Calculated properties

Calculations on Tl2LuF5 (Cmcm) with r²SCAN yield a unit cell volume of 579.2 Å³, a number of atoms in the cell of 32 and a volume per atom of 18.10 Å³. Calculations on monoclinic HfO2 with r²SCAN yield a unit cell volume (Z = 4) of 138.4 Å³ and a volume per atom of 11.53 Å³. With HSE, we obtain for Pt2Mg3 (P-3m1) a unit cell volume (5 atoms) of 92.38 Å³. Calculations on InAsAlP3 (P3m1) with GGA-PBEsol yield a unit cell volume of 134.6 Å³ and a number of formula units Z of 1.